First-principles data

compound, symmetry, method, result
Fe2CoNi5, Pmmm, GGA-PBEsol, cell volume 84.62 Å³; number of formula units Z 1
L12 Ti3Al, Pm-3m, PET-OMAD-S (machine-learned potential), cell volume (Z = 1) 64.41 Å³; volume per atom 16.10 Å³